Calculated properties

| compound | space group | method | remark | result |
|---|---|---|---|---|
| KO8Te2V | C2/m | SevenNet-l3i5 (machine-learned potential) | - | unit cell volume (Z = 2) 417.9 Å³; volume per atom 17.41 Å³ |
| Zn4TaNbN6 | C2 | vdW-DF3-opt1 | - | unit cell volume 295.3 Å³; number of formula units Z 2; volume per atom 12.30 Å³ |
| FeLa2O6Sn | R-3 | PBEsol | not the ground state | cell volume (hexagonal axes) 384.9 Å³; number of atoms in the cell 30 |
| SSeW | Imm2 | GFN1-xTB (tight binding) | - | unit cell volume (Z = 8) 428.8 Å³ |
| AlYSc2O6 | R32 | PBE | - | volume of the unit cell (hexagonal axes) 366.7 Å³; number of atoms in the cell 30 |
| SSn3Zr5 | P63/mcm | r2SCAN | - | conventional cell volume 379.8 Å³; number of formula units Z 2; volume per atom 21.10 Å³ |
| O4SbTl | Cmmm | PBEsol | - | cell volume V (Z = 2) 160.1 Å³ |
| NaAgNb2O6 | R3 | r2SCAN | - | volume of the unit cell (hexagonal axes) 363.9 Å³; number of formula units Z 3; volume per atom 12.13 Å³ |
| HfS4Sn | R-3m | PBE | - | unit cell volume (hexagonal axes, Z = 3) 402.8 Å³; volume per atom 22.38 Å³ |
| CaLa2Rh | P63/mmc | r2SCAN | - | conventional cell volume (8 atoms) 292.7 Å³ |
| Ge3NiPt | P3m1 | PBEsol | - | cell volume V 80.40 Å³; number of formula units Z 1 |
| alpha-BiNbO4 | - | PBE0 | - | conventional cell volume 335.3 Å³; number of formula units Z 4 |
| Co8FeHf3 | R3m | r2SCAN | - | cell volume (hexagonal axes, Z = 3) 473.0 Å³ |
| O3Te | R-3c | rev-vdW-DF2 | - | unit cell volume (hexagonal axes, Z = 6) 282.0 Å³ |
| Bi3Se4 | R-3m | r²SCAN+D3(BJ) | - | unit cell volume (hexagonal axes, 21 atoms) 610.6 Å³ |
| FeNNi2Pd | P4/mmm | r2SCAN | - | unit cell volume 54.85 Å³; number of formula units Z 1 |
| Al3As2P | P3m1 | PBEsol | - | cell volume 132.7 Å³; number of formula units Z 1 |
| Al6N5P | P3m1 | r2SCAN | - | cell volume 140.8 Å³; number of formula units Z 1 |
| AgCu2Sn | F-43m | PET-OMat-S (machine-learned potential) | - | volume of the conventional unit cell 261.9 Å³; number of formula units Z 4; volume per atom 16.37 Å³ |
| Pb2Al2O5 | Immm | PBEsol | - | conventional cell volume 367.7 Å³; number of formula units Z 2 |
| Br2H2K2Sr | P4/mmm | r²SCAN+D3(BJ) | - | unit-cell volume (7 atoms) 222.4 Å³; volume per atom 31.78 Å³ |
| AuHf4Pt3 | Pm | HSE06 | - | unit-cell volume 151.7 Å³; number of atoms in the cell 8 |
| GaLiSTe | Cc | HSE06 | - | unit-cell volume (16 atoms) 394.0 Å³; volume per atom 24.62 Å³ |
| GdS3Sc | Pnma | BLYP | - | unit cell volume 456.8 Å³; number of atoms in the cell 20 |
| Cl6InK3 | P21/c | r²SCAN+rVV10 | - | conventional cell volume 1104 Å³; number of formula units Z 4 |
| Ge3Zr5 | P63/mcm | BEEF-vdW | - | cell volume 320.3 Å³; number of atoms in the cell 16; volume per atom 20.02 Å³ |
| Ag2GaAl2 | P2/m | mBEEF | - | cell volume V (Z = 1) 90.59 Å³; volume per atom 18.12 Å³ |
| Mg2Si2Y | I4/mmm | PET-OMat-S (machine-learned potential) | - | volume of the conventional unit cell (Z = 2) 202.0 Å³; volume per atom 20.20 Å³ |
| V5ReRu4 | P4/mmm | r²SCAN+rVV10 | - | volume of the unit cell (10 atoms) 133.2 Å³; volume per atom 13.32 Å³ |
| AuPSi | R3m | r²SCAN+rVV10 | - | unit cell volume (hexagonal axes) 180.3 Å³; number of atoms in the cell 9 |
| ScNbAs2 | P63/mmc | r2SCAN | - | unit cell volume 154.1 Å³; number of formula units Z 2 |
| Ag | - | LDA | - | unit cell volume 64.81 Å³; number of atoms in the cell 4; volume per atom 16.20 Å³ |